C$_{19}$H$_{14}$O$_3$ in P$\bar{1}$
functional: r²SCAN+rVV10
conduction-band effective mass: 4.70 m_e

Ti2MoPd in Fm-3m
functional: r2SCAN
real permittivity ε′ at 633 nm: 3.4
imaginary part of the relative permittivity at 633 nm: 26

Zn$_3$Hg$_2$SeTe$_4$ in R3m
functional: HSE06
atomic volume: 30.3 Å3/atom

CePtSi$_2$(101) surface in Cmcm
functional: r2SCAN
E$_{surf}$: 1.39 J m⁻²

Cs2Tl3Br5 in C2/m
functional: r²SCAN+rVV10
ΔH$_f$: -1.34 eV atom⁻¹

CdZn$_2$S$_3$ in Cmc2$_1$
functional: r²SCAN+rVV10
calculated bandgap energy: 2.17 eV

FeCo$_3$Ge in Cmcm
functional: r2SCAN
total magnetic moment per atom: 1.51 Bohr magnetons per atom

ordered Mg$_{0.75}$Hg$_{0.25}$S in P$\bar{4}$3m
functional: r2SCAN
number of electrons in occupied 5d states per Hg atom: 10
VBM-referenced center of mass of the occupied Hg 5d partial DOS: -5.59 eV
number of electrons in occupied 3p states per S atom: 5.4
VBM-referenced center of mass of the occupied S 3p partial DOS: -1.58 eV